Simulation summary

Q: What does r²SCAN give for Ba₃P₆O₆N₈ [P3̄, No. 147]?
A: The strongest Raman line is 630 cm-1, the strongest Raman line percent of area is 29, the strongest Raman line efficiency is 74 ×10⁻⁹ per cm per sr, the total Raman efficiency is 250 ×10⁻⁹ per cm per sr and the mean electronic permittivity is 3.56.

Task: estimate the r²SCAN result for Al2SiSe [I-42d].
Answer: strongest Raman line 315 cm-1, strongest Raman line percent of area 60, strongest Raman line efficiency 2600 ×10⁻⁹ per cm per sr, total Raman efficiency 4400 ×10⁻⁹ per cm per sr and mean electronic permittivity 8.94

Q: What does r²SCAN give for LiBC [P6₃/mmc, No. 194]?
A: The strongest Raman line is 1183 cm-1, the strongest Raman line percent of area is 99, the strongest Raman line efficiency is 22000 ×10⁻⁹ per cm per sr, the total Raman efficiency is 22000 ×10⁻⁹ per cm per sr and the mean electronic permittivity is 10.11.

Q: What does r²SCAN give for Sm₃GaO₆ [Cmc2₁, No. 36]?
A: The strongest Raman line is 637 cm-1, the strongest Raman line percent of area is 12, the strongest Raman line efficiency is 42 ×10⁻⁹ per cm per sr, the total Raman efficiency is 340 ×10⁻⁹ per cm per sr and the mean electronic permittivity is 3.97.

Task: estimate the r²SCAN result for BaCu₂O₂ [I4₁/amd, No. 141].
Answer: strongest Raman line 548 cm-1, strongest Raman line percent of area 46, strongest Raman line efficiency 68 ×10⁻⁹ per cm per sr, total Raman efficiency 150 ×10⁻⁹ per cm per sr and mean electronic permittivity 5.54

Task: estimate the r2SCAN+rVV10 and r2SCAN result for MgZnSe₂ [P4̄m2, No. 115].
Answer: strongest Raman line 74 cm-1, strongest Raman line percent of area 73, strongest Raman line efficiency 58 ×10⁻⁹ per cm per sr, total Raman efficiency 78 ×10⁻⁹ per cm per sr and mean electronic permittivity 5.22

Task: estimate the r2SCAN+rVV10 and r2SCAN result for ZnTe [F4̄3m, No. 216].
Answer: strongest Raman line 181 cm-1, strongest Raman line percent of area 100 and mean electronic permittivity 7.82
Experiment gives ZnTe (F-43m) an electronic permittivity of 7.28 (300 K).

Task: estimate the r²SCAN result for Cd4Be3Si3O12Te [P-43n].
Answer: strongest Raman line 124 cm-1, strongest Raman line percent of area 25, strongest Raman line efficiency 57 ×10⁻⁹ per cm per sr, total Raman efficiency 230 ×10⁻⁹ per cm per sr and mean electronic permittivity 3.40

Task: estimate the r²SCAN result for SrScPO [Pmc2₁, No. 26].
Answer: strongest Raman line 289 cm-1, strongest Raman line percent of area 27, strongest Raman line efficiency 400 ×10⁻⁹ per cm per sr, total Raman efficiency 1500 ×10⁻⁹ per cm per sr and mean electronic permittivity 5.49

Q: What does r²SCAN give for MoN2 [P-6m2]?
A: The strongest Raman line is 1085 cm-1, the strongest Raman line percent of area is 86, the strongest Raman line efficiency is 18000 ×10⁻⁹ per cm per sr, the total Raman efficiency is 21000 ×10⁻⁹ per cm per sr and the mean electronic permittivity is 14.88.

Q: What does r2SCAN+rVV10 and r2SCAN give for CaAu₂GeS₄ [I222, No. 23]?
A: The strongest Raman line is 319 cm-1, the strongest Raman line percent of area is 42, the strongest Raman line efficiency is 2500 ×10⁻⁹ per cm per sr, the total Raman efficiency is 6000 ×10⁻⁹ per cm per sr and the mean electronic permittivity is 6.26.

Q: What does r2SCAN+rVV10 and r2SCAN give for Al₂TeS₂ [I4₁md, No. 109]?
A: The strongest Raman line is 268 cm-1, the strongest Raman line percent of area is 34, the strongest Raman line efficiency is 1000 ×10⁻⁹ per cm per sr, the total Raman efficiency is 3000 ×10⁻⁹ per cm per sr and the mean electronic permittivity is 5.20.

Task: estimate the r2SCAN+rVV10 and r2SCAN result for Ga₂Te₃ [I4₁md, No. 109].
Answer: strongest Raman line 132 cm-1, strongest Raman line percent of area 73, strongest Raman line efficiency 7500 ×10⁻⁹ per cm per sr, total Raman efficiency 10000 ×10⁻⁹ per cm per sr and mean electronic permittivity 7.23

Q: What does r²SCAN give for Ag₂InBSe₄ [I4̄, No. 82]?
A: The strongest Raman line is 172 cm-1, the strongest Raman line percent of area is 40, the strongest Raman line efficiency is 6300 ×10⁻⁹ per cm per sr, the total Raman efficiency is 16000 ×10⁻⁹ per cm per sr and the mean electronic permittivity is 8.19.

Task: estimate the r2SCAN+rVV10 and r2SCAN result for chalcopyrite LiInTe₂.
Answer: strongest Raman line 115 cm-1, strongest Raman line percent of area 47, strongest Raman line efficiency 3500 ×10⁻⁹ per cm per sr, total Raman efficiency 7500 ×10⁻⁹ per cm per sr and mean electronic permittivity 6.43

Task: estimate the r2SCAN+rVV10 and r2SCAN result for WMoSe₄ [P6̄m2, No. 187].
Answer: strongest Raman line 253 cm-1, strongest Raman line percent of area 56, strongest Raman line efficiency 2500 ×10⁻⁹ per cm per sr, total Raman efficiency 4400 ×10⁻⁹ per cm per sr and mean electronic permittivity 12.35